compound  space group  theory  result
Nb4Ru4Ir  I4/mmm, tetragonal  r2SCAN  L* 82; a* value 0.00; b* -1; C* 1
SrPd2SnSi  P4/nmm, tetragonal  r2SCAN  L* 85; a* value -3; b* 17; C* 17
Au7InAl2  I4/mmm, tetragonal  r2SCAN  L* 90; a* value 2; b* 2; C* 3
Sc3Zn2Sn  Cmmm, orthorhombic  r2SCAN  L* 78; a* value 1; b* 4; C* 4
Ca2Sc4Bi3O2  I4/mmm, tetragonal  r2SCAN  L* 62; a* value -1; b* -7; C* 7
Hf2Ti3TaN6  C2/m, monoclinic  r2SCAN  L* 91; a* value -2; b* 20; C* 21
Sc2ZnS  Cmcm, orthorhombic  r2SCAN  L* 75; a* value 4; b* 20; C* 20
Y3NiIn2Ga3  P-62m, hexagonal  r2SCAN  L* 77; a* value -5; b* 2; C* 5
Y2Ni3AlGe4  P-4m2, tetragonal  r2SCAN  L* 75; a* value 0.00; b* 3; C* 3
Sr2Au4In3Sn  P-4m2, tetragonal  r2SCAN  L* 86; a* value -1; b* 8; C* 8
MgAg5Al2  I4/mmm, tetragonal  r2SCAN  L* 84; a* value -1; b* 1; C* 2
Fe5Al2  R-3m, rhombohedral  r2SCAN  L* 78; a* value 1; C* 4
Ca2Cu3ZnP4  P-4m2, tetragonal  r2SCAN  L* 67; a* value -5; b* -5; C* 7
La2Cu4AlGe3  P-4m2, tetragonal  r2SCAN  L* 76; a* value -1; b* 2; C* 2
Zr3Al3N  Fd-3m  r2SCAN  L* 73; a* value 0.00; b* 0.00; C* 1
HfRhAl  Pnma, orthorhombic  r2SCAN  L* 77; a* value 2; b* 2; C* 3
LaMg9Zn3  C2/m, monoclinic  r2SCAN  L* 90; a* value 1; b* 1; C* 1
Y6InP2S3  C2/m, monoclinic  r2SCAN  L* 62; a* value 4; b* 2; C* 5
Ta4PtC2  Cmcm, orthorhombic  r2SCAN  L* 78; a* value -1; b* 6; C* 6
Mg2InBi  P4/mmm, tetragonal  r²SCAN+rVV10  L* 85; a* value -2; b* -4; C* 5
CuAmOSe  P4/nmm, tetragonal  r2SCAN  L* 56; a* value -1; b* -9; C* 9
Y6Ni2Pd  Immm, orthorhombic  r2SCAN  L* 80; a* value -1; b* 5; C* 5
LiC12  P6/mmm, hexagonal  r²SCAN+rVV10  L* 46; a* value 11; b* 5; C* 12
NiAl6Ge2  P-62m  r2SCAN  L* 86; a* value 1; b* -1; C* 2
MoCo8  I4/mmm, tetragonal  r2SCAN  L* 83; a* value 1; b* 1; C* 2
Sr2IrPdGa4  Amm2, orthorhombic  r2SCAN  L* 79; a* value 3; b* 18; C* 18
LaPdGa2  R-3m  r2SCAN  L* 73; a* value 6; b* -2; C* 7
Y2RuAu  P4/mmm, tetragonal  r2SCAN  L* 74; a* value 5; b* 1; C* 5
CaCu2Zn3  P6/mmm, hexagonal  r2SCAN  L* 89; a* value -5; b* 22; C* 23
Fe5Co  Cmmm, orthorhombic  r2SCAN  L* 78; a* value 1; b* 2; C* 2
HfVCo  Imma, orthorhombic  r2SCAN  L* 82; a* value 1; b* 2; C* 2
LaAu5  F-43m, cubic  r2SCAN  L* 73; a* value 7; b* -10; C* 12